With HSE06+BSE, we obtain for NaO5PZr in C2/c (+3.6% biaxial strain in the (001) plane) a binding energy of the lowest direct exciton of 1.428 eV, an energy of the lowest bright exciton of 4.863 eV, an onset of strong absorption (10 per μm) of 4.731 eV, a reflectance at 589 nm of 9.636 % and a refractive index at 589 nm of 1.900.
Calculations on CaF6Ni in R-3 (at 300 K) with r2SCAN+U yield a lattice thermal conductivity within one 100 nm grain (a) of 1.2 W/(m K), a lattice thermal conductivity within one 100 nm grain (b) of 1.2 W/(m K) and a lattice thermal conductivity within one 100 nm grain (c) of 1.5 W/(m K).
Calculations on Ba2PdIn2 in C2/m with r2SCAN meta-GGA yield a field gradient Vzz (Pd) of -7.42 ×10²¹ V/m², a field gradient's asymmetry (Pd) of 0.23, a quadrupole coupling size (Pd) of 118 MHz and a highest NQR line (Pd) of 35.2 MHz.
Calculations on AuGa2La3 in P4/mmm (-2.25% biaxial strain in the (001) plane, other dimensions held) with HSE06 hybrid DFT yield a lowest optical phonon at the zone centre (negative if imaginary) of 49.16 cm⁻¹.
With r2SCAN meta-GGA, we obtain for TiPt9Zn2 in P4/mmm a plasma frequency of 4.62 eV, a rms Fermi velocity of 3.96 ×10⁵ m/s, a resistivity times mean free path of 9.90 ×10⁻¹⁶ Ω m², a lowest plasma frequency of 3.96 eV, a highest plasma frequency of 4.92 eV and a resistivity times mean free path along best axis of 8.74 ×10⁻¹⁶ Ω m².
Calculations on CsYSe4 in P4/nbm with r2SCAN+rVV10 yield a mean Bader basin volume (Cs) of 38.5 Å³, a mean Bader basin volume (Y) of 15.0 Å³ and a mean Bader basin volume (Se) of 30.1 Å³.
With r2SCAN+rVV10, we obtain for orthorhombic Si2N2O(100) covered by orthorhombic GeS(100), coincidence cell 2 a shortest distance across of 1.80 Å.
Calculations on Be13Th in Fm-3c with r2SCAN meta-GGA yield a unscreened plasma energy of free electrons of 4.36 eV, a lowest plasmon of 17.04 eV, a sunlight absorbed by an opaque piece of 45 %, a daylight through a 10 nm film of 24 % and a mean interband ε2 from 800 to 2500 nm of 24.
Calculations on Br3I3Zr2 in P-62m with r2SCAN+rVV10 yield an energy above hull of 9 meV/atom, a cohesive energy of 3.94 eV/atom, a density of 4.71 g/cm³ and a formation energy with spin-orbit coupling of -1.330 eV/atom.
Calculations on RuS in P4/nmm with r2SCAN+rVV10 yield a volume of 17.9 Å³/atom.
With DFT (PBEsol), we obtain for AgTlTe2 in I-42d a bulk modulus of 41 GPa.
With DFT (PBEsol), we obtain for BaCa3Se4 in P4/mmm (at 8 GPa) a lowest optical phonon at the zone centre (negative if imaginary) of 41.21 cm⁻¹, a mean electronic relative permittivity of 6.299, a long-wavelength refractive index (mean over directions) of 2.510 and a birefringence (extraordinary less ordinary index) of 0.006.
With r2SCAN with HSE06 band edges, we obtain for the Va_Cd defect in beta-CdP2 in P43212 (remark: further charges may be stable) a zero phonon line (electron capture at charge -1) of 1.30 eV, a relaxation energy (electron capture at charge -1) of 0.10 eV, an emission peak if radiative (electron capture at charge -1) of 1.20 eV and an emission width at 300 K (electron capture at charge -1) of 0.17 eV.
With r2SCAN meta-GGA, we obtain for Pd4PtTi in C2/m a states at the Fermi level of 0.61 per eV per atom.
With r2SCAN+rVV10, we obtain for C9H5N3 in P21/c a mean Bader charge (C) of 0.36 e, a mean Bader charge (H) of 0.10 e and a mean Bader charge (N) of -1.25 e.
Calculations on electrons in K2O3Sn2 in I213 with HSE06+SOC yield a highest power factor over relaxation time (with a coefficient of at least 100 microvolt per K, 300 K) of 5.5 ×10¹⁰ W/(m K² s).